First-principles data

1. MnFe2 [P-3m1]: MEAM (force field) unit-cell volume 71.24 Å³, number of formula units Z 2, volume per atom 11.87 Å³
2. LaSeBr [R-3m]: r²SCAN+rVV10 conventional cell volume (hexagonal axes) 556.7 Å³, number of formula units Z 6, volume per atom 30.93 Å³
3. ZrOsB [P-62m]: DFT-r2SCAN cell volume 241.2 Å³, number of formula units Z 6, volume per atom 13.40 Å³
4. CoMnPa2O8 [I-4]: r²SCAN+U unit cell volume 292.3 Å³, number of atoms in the cell 24
5. Sc4TiNbIn6 [I4/mmm]: PET-OMat-S (machine-learned potential) unit cell volume 512.2 Å³, number of atoms in the cell 24
6. Cs2SiCl5F [I4mm]: DFT-r2SCAN volume of the unit cell (18 atoms) 525.5 Å³
7. Al2AsSb [R3m]: PET-MAD-S 1.6 (machine-learned potential) cell volume V (hexagonal axes) 314.0 Å³, number of formula units Z 3
8. WRu [Fd-3m]: MACE-MPA-0 (machine-learned potential) unit cell volume (32 atoms) 477.8 Å³, volume per atom 14.93 Å³
9. Hg4ZnS4Se [R3m]: PBEsol+D3(BJ) volume of the conventional unit cell (hexagonal axes, 30 atoms) 724.2 Å³, volume per atom 24.14 Å³
10. VCoGa2 [P4/mmm]: DFT-PBEsol unit cell volume 50.08 Å³, number of atoms in the cell 4
11. Cs2MnS2 [Ibam]: DFT-PBE cell volume 681.4 Å³, number of atoms in the cell 20, volume per atom 34.07 Å³
12. As2S2Se [R-3m]: DFT (LDA) unit cell volume (hexagonal axes, Z = 3) 300.9 Å³
13. Mo12NiSi3 [Pmmm]: DFT-r2SCAN unit cell volume (Z = 1) 232.2 Å³
14. MnBi2 [Pnnm]: vdW-DF2 (remark: not the ground state; doubtful: it relaxed to a cell whose proportions differ from the given one's by over 8%) cell volume 183.5 Å³, number of atoms in the cell 6
15. TiPtS2Se2 [P2/m]: PBE+D3(BJ) volume of the conventional unit cell 118.3 Å³, number of atoms in the cell 6, volume per atom 19.71 Å³
16. Hf2Zr5TiC4N4 [C2/m]: DFT-PBEsol unit cell volume 379.7 Å³, number of atoms in the cell 32